DFT results

- Y2Cr2O7 (space group I41/a): r²SCAN with spin–orbit coupling orbital magnetic moment of chromium with spins along c -0.031 μ_B
- CaRhIrO6 (space group P-31c): r²SCAN with spin–orbit coupling orbital magnetic moment of rhodium with spins along [120] 0.087 μ_B